DFT results

SrLaPd (Cmcm)
functional: r²SCAN+rVV10
elastic stiffness C44: 17.5 GPa
elastic stiffness C55: 13.0 GPa
elastic stiffness C66: 9.0 GPa

orthorhombic CsSe3TbZn (Cmcm, No. 63)
functional: r²SCAN+rVV10
elastic stiffness C44: 9.8 GPa
elastic stiffness C55: 24.9 GPa
elastic stiffness C66: 17.9 GPa